crystal & symmetry & method & net μ_spin (SOC) [μB per formula unit] \\
\hline
K3Ac2CdO6 & C2/m & DFT-r2SCAN & 0.84 \\
Ta4Ru5Zn & P4/mmm & DFT-r2SCAN & 0.97 \\
Nb2Ni2Sn & P42/mnm & DFT-r2SCAN & 0.40 \\
Ag3TeF8 & C222 & DFT-r2SCAN & 0.97 \\
Hf2Fe5GeB2 & P4/mbm & DFT-r2SCAN & 2.45 \\
Sc4HfCu5 & P4/mmm & DFT-r2SCAN & 0.34 \\
Yb3TaO6 & C2/m & DFT-r2SCAN & 0.69 \\
Rb2HgU3Se8 & P1 & r²SCAN+rVV10 & 1.84 \\